Benchmark for antifluorite K2O (Fm-3m)

Cohesive energy: calculated: AFQMC 2.662 eV/atom; AFQMC on cohesion (with the RPA's size correction) 2.66 eV/atom; PBE 2.63 eV/atom; r2SCAN 2.68 eV/atom; r²SCAN+rVV10 2.78 eV/atom; AFQMC, on the r²SCAN structure 2.66 eV/atom; diffusion Monte Carlo, on the r²SCAN structure 2.65 eV/atom; diffusion Monte Carlo on cohesion (with LDA's fixed nodes) 2.63 eV/atom | experiment: 189.2 kcal/mol, or 2.735 eV per atom (antifluorite); 188.8 kcal/mol, or 2.729 eV per atom; 789 kJ/mol, or 2.7258 eV per atom (atomization enthalpy from thermochemical formation enthalpies); 791 kJ/mol, or 2.73 eV per atom (atomization energy of the solid)
Formation energy: calculated: PET-MAD (a learned potential that was trained on r²SCAN), at its own relaxed structure and not DFT's -1.182 eV/atom; revTPSS -1.018 eV/atom; r2SCAN -1.167 eV/atom; the RPA on formation and cohesion (on r²SCAN's orbitals) -1.2 eV/atom; LDA -1.289 eV/atom; BEEF-vdW -1.075 eV/atom; rev-vdW-DF2 -1.178 eV/atom; r²SCAN+rVV10 -1.215 eV/atom; PBE0 -0.991 eV/atom; r²SCANh -1.142 eV/atom; r²SCAN+D4 -1.186 eV/atom; PBEsol -1.064 eV/atom; PBE -1.012 eV/atom; MS2 -1.032 eV/atom | experiment: -361.5 kJ/mol, or -1.249 eV/atom (formation enthalpy, 298 K); -363 kJ/mol, or -1.25 eV/atom (formation enthalpy, cubic); -363.2 kJ/mol, or -1.255 eV/atom (formation enthalpy, cubic, 298.15 K)
Heat capacity at 300 K: calculated: PET-OMAD-S (machine-learned potential) 76.11 J/(K mol K2O); PBE 74.79 J/(K mol K2O); PBEsol 74.07 J/(K mol K2O) | experiment: 74.42 J/(mol K) (heat capacity, 298 K); 77.4 J/(mol K) (heat capacity, 298.15 K); 72 J/(mol K) (heat capacity, 298 K); 74.4 J/(mol K) (heat capacity, 298 K)
Entropy at 300 K: calculated: PET-OMAD-S (machine-learned potential) 106.2 J/(K mol K2O); PBE 106.6 J/(K mol K2O); PBEsol 102.6 J/(K mol K2O) | experiment: 98 J/(mol K) (standard entropy, 298 K); 94.14 J/(mol K) (standard entropy, 298 K); 94.1 J/(mol K) (standard entropy, cubic, 298.15 K)
Static dielectric constant: calculated: PBE 9.321; PBEsol 8.678; r2SCAN 7.94; LDA 7.804 | experiment: 16 (at 450 MHz)